| Formula | Space group | Functional | Conduction-band effective mass [mₑ] |
|---|---|---|---|
| Sn5MgS4Te2 | P3m1 | HSE | 0.41 |